Simulation summary

## Mn6SSe4Te in P3m1, #156
DFT-PBEsol results
remark: another spin order may be lower
net magnetic moment: 29.45 μB/formula unit

## MoNi4 in C2/m
DFT-PBEsol results
remark: another spin order may be lower
net magnetic moment: 1.66 μB/formula unit

## Ti4Ni3Pd9 in P-6m2, #187
DFT-r2SCAN results
net magnetic moment: 0.00 μB/formula unit

## BaBC7 in Amm2, #38
DFT-r2SCAN results
net magnetic moment: 0.00 μB/formula unit

## Co4N in Pm-3m, #221
DFT-PBE results
net magnetic moment: 6.25 μB/formula unit

## Ag3TaTe4 in P-43m, #215
r2SCAN+rVV10 results
net magnetic moment: 0.00 μB/formula unit

## Zr2VTe4 in C2/m, #12
DFT-PBEsol results
remark: other calculations of this phase find no net moment
net magnetic moment: 2.17 μB/formula unit

## YNiC2 in Amm2, #38
DFT-r2SCAN results
net magnetic moment: 0.00 μB/formula unit

## FeIrAs in P-62m, #189
DFT-PBEsol results
remark: another spin order may be lower
net magnetic moment: 2.22 μB/formula unit

## V2Si2O9 in C2/c, #15
DFT-r2SCAN results
net magnetic moment: 0.00 μB/formula unit

## Si31O60(AsO4) in C2, #5
DFT-r2SCAN results
remark: the magnetic order is undecided
net magnetic moment: 1.00 μB/formula unit

## Ba9Si12O15(CN2)6N8 in P1, #1
PBE0 results
net magnetic moment: 0.00 μB/formula unit

## La3Ir in Pnma, #62
DFT-r2SCAN results
net magnetic moment: 0.6 μB/formula unit

## LiMnSi2O6 in P-1, #2
r2SCAN+U results
net magnetic moment: 0.00 μB/formula unit

## Ca2TiSe4 in P21, #4
DFT-r2SCAN results
net magnetic moment: 0.00 μB/formula unit

## Heusler Co2MnGa in Fm-3m, #225
DFT (LDA) results
net magnetic moment: 4.07 μB/formula unit

## Ru7Si8 in R3, #146
DFT-r2SCAN results
net magnetic moment: 0.00 μB/formula unit

## Mn3Fe3PdNi in Cmme, #67
DFT-PBEsol results
remark: another spin order may be lower
net magnetic moment: 16.22 μB/formula unit

## BaSr(O2)2 in C2/m, #12
r2SCAN+rVV10 results
net magnetic moment: 0.00 μB/formula unit

## Cs9Au7Sn2 in P-42m, #111
DFT-r2SCAN results
net magnetic moment: 0.00 μB/formula unit

## CoPdNi2 in R3m, #160
DFT-r2SCAN results
net magnetic moment: 3.73 μB/formula unit

## rhombohedral LaFeO3
optB86b-vdW results
remark: other calculations of this phase find no net moment
net magnetic moment: 3.39 μB/formula unit

## Mg3Fe2O7 in Cmc21, #36
r2SCAN+U results
net magnetic moment: 0.00 μB/formula unit

## Sc2O2Se in P-3m1, #164
DFT-r2SCAN results
net magnetic moment: 0.00 μB/formula unit